| Formula | Space group | Theory | Nearest neighbours (Ta–Te) [Å] | Nearest neighbours (K–Te) [Å] |
|---|---|---|---|---|
| KTa2Te4 | C2/m, monoclinic | r2SCAN+rVV10 | 2.79 | 3.45 |